DFT results

crystal & space group & theory & remark & result \\
\hline
Ni$_2$Al$_2$WTi & Imm2 & MACE-MPA-0 (machine-learned potential) & - & conventional cell volume 159.8 Å³; number of formula units Z 2 \\
SnTiSrPbO$_6$ & P4/mmm & PBEsol & - & conventional cell volume 254.0 Å³; number of atoms in the cell 20; volume per atom 12.70 Å³ \\
Sc2SnS4 & C2/m & SOGGA & - & conventional cell volume 315.3 Å³; number of formula units Z 2 \\
Nb$_2$YSi$_2$C & P4/mmm & r2SCAN+rVV10 & - & conventional cell volume 101.1 Å³; number of atoms in the cell 6 \\
SnHgCu$_2$SeTe$_3$ & Ama2 & r²SCAN & - & conventional cell volume 924.8 Å³; number of formula units Z 4 \\
Ag & Fm-3m & rev-vdW-DF2 & - & conventional cell volume (4 atoms) 70.90 Å³ \\
Cd$_4$Sb$_2$Se & I4/mmm & r²SCAN & - & conventional cell volume (14 atoms) 413.9 Å³; volume per atom 29.57 Å³ \\
Pt$_2$CoTi$_3$Ge$_3$ & R32 & r²SCAN & - & conventional cell volume (hexagonal axes, Z = 3) 396.4 Å³ \\
Ni2Co2SeS7 & Pm & r²SCAN & - & conventional cell volume 185.2 Å³; number of formula units Z 1 \\
ReMo$_3$S$_5$Se$_3$ & P3m1 & PBE+D3(BJ) & - & conventional cell volume (12 atoms) 218.1 Å³ \\
AuRb$_3$Te$_2$ & R-3c & r2SCAN+rVV10 & - & conventional cell volume (hexagonal axes, Z = 6) 1619 Å³; volume per atom 44.97 Å³ \\
C$_{12}$H$_{16}$CdN$_2$O$_8$ & C2/m & rVV10 & - & conventional cell volume 747.3 Å³; number of formula units Z 2 \\
MoSI & P-1 & r2SCAN+rVV10 & - & conventional cell volume (12 atoms) 283.8 Å³ \\
PtNbMoS6 & P3m1 & rev-vdW-DF2 & - & conventional cell volume (9 atoms) 167.4 Å³ \\
Zn$_2$MgO$_3$ & P3m1 & PBE & - & conventional cell volume (12 atoms) 147.9 Å³; volume per atom 12.33 Å³ \\
HfWCSi & R3m & r²SCAN & - & conventional cell volume (hexagonal axes, 12 atoms) 170.8 Å³; volume per atom 14.23 Å³ \\
RbSb$_2$ & C2/m & r²SCAN & - & conventional cell volume (12 atoms) 465.5 Å³ \\
InPtRu$_2$ & I4/mmm & LDA & - & conventional cell volume (8 atoms) 118.1 Å³ \\
TaAcRa$_2$O$_6$ & P1 & r2SCANh & - & conventional cell volume 176.6 Å³; number of atoms in the cell 10 \\
VCa$_5$O$_6$ & C2/m & AM05 & not the ground state & conventional cell volume (24 atoms) 307.0 Å³; volume per atom 12.79 Å³ \\
Sn$_2$Au$_5$Ag & I4/mmm & SOGGA & - & conventional cell volume 289.9 Å³; number of formula units Z 2 \\
ZnO & F-43m & WC & - & conventional cell volume 94.42 Å³; number of atoms in the cell 8; volume per atom 11.80 Å³ \\
Ag$_4$Ge$_2$S$_2$Te$_3$Se & P1 & r²SCAN & - & conventional cell volume 324.5 Å³; number of formula units Z 1; volume per atom 27.04 Å³ \\
TiO2 & P3121 & GFN1-xTB (tight binding) & - & conventional cell volume (9 atoms) 153.2 Å³ \\
CrNbB$_4$ & Cmmm & r²SCAN & - & conventional cell volume (Z = 4) 205.9 Å³; volume per atom 8.580 Å³ \\
MgO & Fm-3m & LC-ωPBE & - & conventional cell volume 73.86 Å³; number of formula units Z 4 \\
Al2B4SbPAs4 & Cm & r2SCAN+rVV10 & - & conventional cell volume (Z = 2) 402.7 Å³ \\
Cu$_3$Mg$_2$P & P6$_3$/mmc & r²SCAN & - & conventional cell volume (Z = 2) 166.0 Å³ \\
CuLaAg$_2$ & F-43m & LDA & - & conventional cell volume (Z = 4) 315.2 Å³ \\
Cu$_{12}$PtNi & P-1 & MACE-MPA-0 (machine-learned potential) & - & conventional cell volume 171.5 Å³; number of atoms in the cell 14 \\
Ga$_2$Li$_2$ScCa & P-3m1 & HISS & - & conventional cell volume 125.6 Å³; number of formula units Z 1; volume per atom 20.93 Å³ \\
MoRe$_2$Te$_6$ & P-6m2 & r2SCAN+rVV10 & - & conventional cell volume 245.3 Å³; number of formula units Z 1 \\